cubic Cr6PdPtN2 (space group Fm-3m, no. 225) was studied in SevenNet-l3i5 (machine-learned potential), where its unit-cell volume equals 455.5 Å³, its number of formula units Z equals 4 and its volume per atom equals 11.39 Å³.